| Crystal | Space group | System | Theory | Remark | Result |
|---|---|---|---|---|---|
| AlGaCu2Te4 | I-42m, no. 121 | temp. 300 K | r2SCAN+rVV10 | - | 50% quantile of the κL-weighted phonon frequency distribution 35 cm-1; 90% quantile of the κL-weighted phonon frequency distribution 77 cm-1 |
| Fe2KSe3 | Cmcm, no. 63 | - | HSE06 | - | ε∞ 6.12; index of refraction 2.47; optical birefringence 0.589; below-gap reflectance 0.180; electronic polarizability 23.5 Å³ per formula unit |
| SrCd2MnF8 | I-4 | - | r2SCAN+U | - | saturation magnetization 0.36 T |
| IrLa2Te | R3m, no. 160 | - | r2SCAN+rVV10 | - | dNN(La–Ir) 2.92 Å; dNN(La–Te) 3.33 Å |
| Lu5GaS9 | P-1 | Ga on Lu's site, site 2i at 0.04 0.19 0.46, in the growth that favours it most | r2SCAN with HSE06 band edges | further charges may be stable | defect formation energy at mid-gap 0.99 eV |
| Sc2NAs | R-3m, no. 166 | - | r2SCAN | - | ΔEf -1.66 eV atom⁻¹ |
| Ba2BiInS5 | Cmc21 | neutral Ba vacancy, site 4a at 0 0.11 0, Ba-rich | r2SCAN+rVV10 | - | change in total magnetic moment 0.0 μB |
| ScNb5C3 | C2/m | - | r2SCAN | - | worst-axis ρ0λ 36.0 ×10⁻¹⁶ Ω m² |